Computed values

r²SCAN run on Ti2WIn (P4/mmm) finished: bare intraband plasma frequency ħω_p = 3.75 eV, minimum principal-axis bare plasma energy ħω_p,min = 3.46 eV, position of the lowest plasmon resonance = 15.28 eV, solar absorptance of an opaque sample = 47 %, T_vis of a 10 nm film = 17 %, width of the hyperbolic region = 0.00 eV